When MnThV2O8 (I-4m2) is calculated with r2SCAN+U, the magnetization M is 0.00 Bohr magnetons per atom.
When InGa3Se4 (P3m1) (+2% biaxial strain in the (0001) plane) is calculated with PBE+D3(BJ), the average volume per atom is 26.3 Å³/atom.
When Pt3Sn/Re/Ir(111) at 150 °C is calculated with RPBE, the energy of the most favorable exchange with the second layer is 1.61 eV.
We ran r²SCAN on Li2CN2 (lithium cyanamide) (I4/mmm) and found that its calculated density is 1.54 g/cc, its ΔE vs. competing phases is -366 meV per atom and its cohesive energy (E_coh) is 4.83 eV per atom. When it is measured, the density is 1.51 g/cm³ (tetragonal).